Calculated properties

## Au3K3Sb2 (space group R-3m)
r2SCAN+rVV10 results
convex hull distance ΔE_hull: 0.0 meV/atom
cohesion energy: 2.98 eV atom⁻¹
calculated density: 6.71 g/cm^3
formation enthalpy with spin-orbit coupling: -0.496 eV atom⁻¹